monoclinic C4H7CdIN2OS2 (P21/c, #14) / r2SCAN+rVV10 / energy above hull 207 meV/atom / cohesive energy 4.08 eV/atom / density 2.69 g/cm³ / formation energy with spin-orbit coupling -0.268 eV/atom
cubic K4(O2)6Br (Im-3, #204) / r2SCAN / energy above hull 39 meV/atom / cohesive energy 2.99 eV/atom / density 2.40 g/cm³
orthorhombic ZnBeSe2 (Pmn21, #31) / r2SCAN / energy above hull 20 meV/atom / cohesive energy 3.46 eV/atom / density 4.87 g/cm³
monoclinic TlSrVS4 (P21/m, #11) / r2SCAN+rVV10 / energy above hull 0.0 meV/atom / cohesive energy 4.38 eV/atom / density 4.31 g/cm³ / formation energy with spin-orbit coupling -1.276 eV/atom